Calculated properties

| Crystal | Space group | Method | Result |
|---|---|---|---|
| Pb3Hg2S3Te2 | R3m | MACE-MPA-0 (machine-learned potential) | volume of the conventional unit cell (hexagonal axes, 30 atoms) 847.9 Å³; volume per atom 28.26 Å³ |
| CdHgMg₂SeTe₃ | Pm, no. 6 | vdW-DF3-opt2 | volume of the conventional unit cell (8 atoms) 263.0 Å³ |
| C₁₄H₄Br₁₀ | P1̄, no. 2 | PET-OMat-S+D3(BJ) (machine-learned potential) | volume of the conventional unit cell (Z = 1) 483.1 Å³ |
| NiPt₂Ru₃ | Cm, no. 8 | DFT-PBEsol | volume of the conventional unit cell (12 atoms) 161.9 Å³ |
| LiIn | Fd-3m | DFT (r2SCAN) | volume of the conventional unit cell 318.1 Å³; number of formula units Z 8 |
| CrMnP | P4/nmm, no. 129 | PET-OMat-S (machine-learned potential) | volume of the conventional unit cell 70.94 Å³; number of formula units Z 2 |
| AgSbI4 | Imma | r²SCAN+rVV10 | volume of the conventional unit cell (Z = 4) 887.0 Å³ |
| nickel monosilicide | P4/nmm, no. 129 | HSEsol+SOC | volume of the conventional unit cell 44.34 Å³; number of formula units Z 2; volume per atom 11.09 Å³ |
| Cu₂S₂Tl | I4/mmm, no. 139 | MACE-MPA-0 (machine-learned potential) | volume of the conventional unit cell 199.8 Å³; number of atoms in the cell 10 |
| AgAu₂Sb | P4/mmm, no. 123 | DFT (r2SCAN) | volume of the conventional unit cell (Z = 1) 78.32 Å³ |
| Al₅AsSeTe₃ | Imm2, no. 44 | DFT (r2SCAN) | volume of the conventional unit cell 453.9 Å³; number of formula units Z 2 |
| SnMoTe4 | P-6m2 | DFT (LDA) | volume of the conventional unit cell 156.7 Å³; number of formula units Z 1 |
| AlBP₂ | P3m1, no. 156 | DFT-PBE | volume of the conventional unit cell 64.50 Å³; number of atoms in the cell 4 |
| O₆Sn₂Zr | Pbcn, no. 60 | DFT (r2SCAN) | volume of the conventional unit cell (36 atoms) 435.6 Å³ |
| Ta5Se2 | I4/mmm | vdW-DF3-opt2 | volume of the conventional unit cell 261.4 Å³; number of formula units Z 2 |
| dolomite C₂CaMgO₆ | R3̄, no. 148 | PET-MAD-S 1.6 (machine-learned potential) | volume of the conventional unit cell (hexagonal axes, 30 atoms) 319.5 Å³; volume per atom 10.65 Å³ |
| Ag₂I₄Te | I4/m, no. 87 | DFT-PBEsol | volume of the conventional unit cell (14 atoms) 484.8 Å³ |
| HfTiGe2O8 | I-4m2 | SevenNet-l3i5 (machine-learned potential) | volume of the conventional unit cell 271.6 Å³; number of formula units Z 2 |
| H₂ILa | R3̄m, no. 166 | vdW-DF-cx | volume of the conventional unit cell (hexagonal axes, 24 atoms) 488.4 Å³; volume per atom 20.35 Å³ |
| berlinite aluminum orthophosphate | - | DFT-PBE | volume of the conventional unit cell (Z = 3) 247.9 Å³ |
| Ga₆LaRh | P4/mmm, no. 123 | HSE03 | volume of the conventional unit cell 150.9 Å³; number of formula units Z 1 |
| iridium trioxide | Fd3̄m, no. 227 | DFT (r2SCAN) | volume of the conventional unit cell 1007 Å³; number of formula units Z 16 |
| BNO₄ | I4̄, no. 82 | WC | volume of the conventional unit cell (Z = 2) 96.48 Å³ |
| Cr₅Mg₆O₂₄V | P2₁/m, no. 11 | r²SCAN+U | volume of the conventional unit cell 877.0 Å³; number of atoms in the cell 72 |
| ISY | R3̄m, no. 166 | optB88-vdW | volume of the conventional unit cell (hexagonal axes) 562.9 Å³; number of formula units Z 6 |
| CdInNiPd | F4̄3m, no. 216 | HSEsol | volume of the conventional unit cell (16 atoms) 250.0 Å³ |
| geikielite (MgTiO3) | R-3 | DFT (LDA) | volume of the conventional unit cell (hexagonal axes) 300.0 Å³; number of atoms in the cell 30 |
| Al₅InN₄P₂ | R3, no. 146 | PET-OMat-S (machine-learned potential) | volume of the conventional unit cell (hexagonal axes) 552.3 Å³; number of atoms in the cell 36 |
| As₂Ga₄PSb | I4̄, no. 82 | GFN1-xTB (tight binding) | volume of the conventional unit cell 395.9 Å³; number of formula units Z 2 |
| BaMnIrO6 | P312 | DFT (r2SCAN) | volume of the conventional unit cell (9 atoms) 129.6 Å³; volume per atom 14.40 Å³ |
| Ag₃Au₂Ca₄ | P3̄m1, no. 164 | DFT (r2SCAN) | volume of the conventional unit cell (9 atoms) 215.2 Å³; volume per atom 23.91 Å³ |
| half-Heusler BiGdPd | - | HSEsol | volume of the conventional unit cell (12 atoms) 294.2 Å³ |